Calculated properties

Formula, Symmetry, Method, Remark, Result
Au1 S2 Sc1, "R-3m, rhombohedral", DFT (r2SCAN), -, net magnetic moment 0.00 μB/formula unit
Pm1 Re4 Si2, "Cmmm, orthorhombic", DFT (r2SCAN), 4f moments left out, total spin moment per formula unit 0.00 μB